{"compound": "BaCu2Se2", "space_group": "I4/mmm", "method": "r²SCAN", "αe": 0.999, "conduction-band polaron binding energy [meV]": 19, "effective mass of the electron polaron [m_0]": 0.33, "⟨ħω_LO⟩ [meV]": 19}
{"compound": "NiSn3F9", "space_group": "Cc", "method": "r²SCAN+U", "electric field gradient Vzz at Ni [×10²¹ V/m²]": 0.59, "asymmetry parameter of the electric field gradient at Ni": 0.51, "abs(CQ) for Ni [MHz]": 2.33, "maximum nickel nuclear quadrupole resonance (NQR) frequency [MHz]": 1.21}
{"compound": "CaTa2O6", "space_group": "P42/mnm", "method": "r²SCAN", "electron effective mass in the ab plane [m_0]": 3.8, "electron effective mass along the c axis [m_0]": 0.87}
{"compound": "Au4In4Te3Se5", "space_group": "P1", "method": "LDA", "effective mass of electrons [m_0]": 0.30}